Calculated properties

BiSn5 in #191 by r²SCAN -> states at Fermi level with spin-orbit coupling 0.45 per eV per atom
CdAu2Ce in #225 by r²SCAN -> states at Fermi level with spin-orbit coupling 0.70 per eV per atom
Mg3IrZn2 in P2/m by r²SCAN -> states at Fermi level with spin-orbit coupling 0.29 per eV per atom, cohesive energy with spin-orbit coupling 2.63 eV/atom
ZnPtY in #63 by r²SCAN -> states at Fermi level with spin-orbit coupling 0.47 per eV per atom, cohesive energy with spin-orbit coupling 4.57 eV/atom
Zn6MnHf2 in #164 by r²SCAN -> states at Fermi level with spin-orbit coupling 0.53 per eV per atom, cohesive energy with spin-orbit coupling 2.86 eV/atom
Ag2Tl2F7 in #65 by r²SCAN -> states at Fermi level with spin-orbit coupling 0.11 per eV per atom
SnAlAu4 in #12 by r²SCAN -> states at Fermi level with spin-orbit coupling 0.28 per eV per atom
InPtPd4 in #65 by r²SCAN -> states at Fermi level with spin-orbit coupling 0.88 per eV per atom
Ga2GePo in #122 by r2SCAN+rVV10 -> states at Fermi level with spin-orbit coupling 0.00 per eV per atom
PaNa4O5 in #87 by r²SCAN -> states at Fermi level with spin-orbit coupling 0.24 per eV per atom
IrCa3 in #63 by r2SCAN+rVV10 -> states at Fermi level with spin-orbit coupling 0.57 per eV per atom, cohesive energy with spin-orbit coupling 3.62 eV/atom
UHfS4 in Imma by r2SCAN+rVV10 -> states at Fermi level with spin-orbit coupling 0.27 per eV per atom
Cu5U in #216 by r²SCAN -> states at Fermi level with spin-orbit coupling 0.72 per eV per atom
IrRhFe6 in #123 by r²SCAN -> states at Fermi level with spin-orbit coupling 0.33 per eV per atom, cohesive energy with spin-orbit coupling 5.06 eV/atom
SnInLaCa in #216 by r²SCAN -> states at Fermi level with spin-orbit coupling 0.57 per eV per atom
Hf3ZnAl3 in C2/m by r²SCAN -> states at Fermi level with spin-orbit coupling 0.46 per eV per atom, cohesive energy with spin-orbit coupling 4.72 eV/atom
full-Heusler SnHfPd2 by r²SCAN -> states at Fermi level with spin-orbit coupling 0.38 per eV per atom
SrMg2Au4Al in R-3m by r²SCAN -> states at Fermi level with spin-orbit coupling 0.41 per eV per atom
Zn3PtY in #63 by r²SCAN -> states at Fermi level with spin-orbit coupling 0.50 per eV per atom, cohesive energy with spin-orbit coupling 3.35 eV/atom
Pt4MgSr2As3 in #115 by r²SCAN -> states at Fermi level with spin-orbit coupling 0.48 per eV per atom
Pd3HfSc2Ge3 in #38 by r²SCAN -> states at Fermi level with spin-orbit coupling 0.58 per eV per atom
LaIr4Sn6 in I-42m by r²SCAN -> states at Fermi level with spin-orbit coupling 0.32 per eV per atom
Fe3Pt4Ag in P4/mmm by r²SCAN -> states at Fermi level with spin-orbit coupling 0.60 per eV per atom
Ta2V3Mo3 in Immm by r²SCAN -> states at Fermi level with spin-orbit coupling 0.93 per eV per atom
TiHf3Sb2 in #71 by r²SCAN -> states at Fermi level with spin-orbit coupling 0.36 per eV per atom
InPtBa4 in #11 by r²SCAN -> states at Fermi level with spin-orbit coupling 0.87 per eV per atom
AuCuCaSr in #38 by r²SCAN -> states at Fermi level with spin-orbit coupling 0.60 per eV per atom
Rb2PaUTe4 in P2/m by r2SCAN+rVV10 -> states at Fermi level with spin-orbit coupling 0.37 per eV per atom
W6V5Nb in #71 by r²SCAN -> states at Fermi level with spin-orbit coupling 0.81 per eV per atom, cohesive energy with spin-orbit coupling 6.30 eV/atom
Hf2VPd in P4/mmm by r²SCAN -> states at Fermi level with spin-orbit coupling 0.82 per eV per atom
Al3Ir2NiZr3 in #189 by r²SCAN -> states at Fermi level with spin-orbit coupling 0.42 per eV per atom, cohesive energy with spin-orbit coupling 5.89 eV/atom
Pu2AsON in #156 by r²SCAN -> states at Fermi level with spin-orbit coupling 0.34 per eV per atom